Computed values

## tetragonal RuZn₅ [I4/m]
PBEsol results
cell volume V: 1035 Å³
number of atoms in the cell: 72

## orthorhombic ScNi₅Si₂ [Immm]
r2SCAN results
cell volume V: 199.0 Å³
number of formula units Z: 2

## trigonal BeCdSeTe [P3m1]
PBEsol results
cell volume V: 99.93 Å³
number of atoms in the cell: 4
volume per atom: 24.98 Å³

## MnFeB2 [Pmn21]
PBEsol results
cell volume V: 63.20 Å³
number of formula units Z: 2

## hexagonal Sc₄GaAl [P6̄m2]
PBE results
cell volume V: 125.8 Å³
number of formula units Z: 1

## monoclinic Sr₂CoN₂O₈ [C2/m]
r2SCAN results
cell volume V: 339.3 Å³
number of formula units Z: 2

## monoclinic Ba₂CaB₂S₆ [C2/m]
PET-OMAD-S (machine-learned potential) results
cell volume V (22 atoms): 510.9 Å³

## monoclinic Na₂Pb₂Se₃ [C2/c]
r²SCAN+rVV10 results
cell volume V: 831.9 Å³
number of formula units Z: 4

## orthorhombic AuCu₂Zn [Pmmm]
PBEsol results
cell volume V: 53.26 Å³
number of atoms in the cell: 4

## cubic CsBiF₆ [Fm3̄m]
r²SCAN+rVV10 results
cell volume V: 966.7 Å³
number of formula units Z: 4

## La3AcAl4O12 [I4/mmm]
HSE06 results
cell volume V (Z = 2): 437.2 Å³

## tetragonal AlZrTaO₆ [P4₂nm]
HSE06 results
cell volume V (18 atoms): 199.1 Å³

## monoclinic Al₄P₂AsSb [Cm]
PBE results
cell volume V: 378.3 Å³
number of atoms in the cell: 16

## hexagonal Nb₄Ag₃ [P6/mmm]
HSE06 results
cell volume V: 123.8 Å³
number of atoms in the cell: 7
volume per atom: 17.69 Å³

## cubic CoRh₂Se₄ [Fd3̄m]
r2SCAN results
cell volume V (56 atoms): 1033 Å³

## wurtzite AlAs
GFN1-xTB (tight binding) results
cell volume V: 86.76 Å³
number of atoms in the cell: 4